Calculated properties

formula, space group, theory, volume per atom [Å3/atom]
Au3CuLa2Si4, P-4m2, r²SCAN, 19